Simulation summary

HSE06+BSE predicts that MgCd2F6 (P-31m) (keeping the MgZn2F6 lattice) has a lowest direct exciton binding energy of 1.524 eV, a first bright exciton energy EX of 5.729 eV and an index of refraction at 589 nm (excitons included) of 1.558. G0W0+BSE gives AsCl2Br (P1) a lowest direct exciton binding energy of 0.859 eV, a first bright exciton energy EX of 3.263 eV and an index of refraction at 589 nm (excitons included) of 2.181. HSE06+BSE predicts that CH3Cl (Cmc21) (P = 3 GPa) has a lowest direct exciton binding energy of 2.311 eV and an index of refraction at 589 nm (excitons included) of 1.806. HSE06+BSE predicts that scheelite strontium tungstate has a lowest direct exciton binding energy of 1.814 eV, a first bright exciton energy EX of 4.596 eV and an index of refraction at 589 nm (excitons included) of 1.948. In the lab, it shows a refractive index of 1.8696 (scheelite, at 546.1 nm, in the basal plane). HSE06+BSE predicts that CdTlN3O6 (R3) has a lowest direct exciton binding energy of 2.446 eV and a first bright exciton energy EX of 3.148 eV. HSE06+BSE predicts that tetragonal lanthanum vanadate (remark: doubtful) has a lowest direct exciton binding energy of 1.072 eV, a first bright exciton energy EX of 3.955 eV and an index of refraction at 589 nm (excitons included) of 2.113. HSE06+BSE predicts that germanium(IV) sulfide (I-42d) (uniaxial [001] strain of +3%) has a lowest direct exciton binding energy of 0.575 eV, a first bright exciton energy EX of 3.283 eV and an index of refraction at 589 nm (excitons included) of 2.575. As measured, unstrained GeS2 (amorphous) has a refractive index of 2.2 (at 589 nm). HSE06+BSE predicts that BaMg2O3 (Immm) (P = 2 GPa) has a lowest direct exciton binding energy of 0.532 eV and an index of refraction at 589 nm (excitons included) of 2.014. HSE06+BSE predicts that scandium disilicate (P21/c) has a lowest direct exciton binding energy of 1.234 eV, a first bright exciton energy EX of 5.624 eV and an index of refraction at 589 nm (excitons included) of 1.888. In experiments on Sc2Si2O7 (thortveitite, C2/m), the refractive index is 1.756 (single crystal, at 589 nm, least principal value). HSE06+BSE predicts that sulphur dioxide (Aea2) (P = 6 GPa) has a lowest direct exciton binding energy of 2.449 eV and a first bright exciton energy EX of 2.230 eV. HSE06+BSE predicts that InPF6 (R-3) has a lowest direct exciton binding energy of 1.209 eV, a first bright exciton energy EX of 4.829 eV and an index of refraction at 589 nm (excitons included) of 1.713.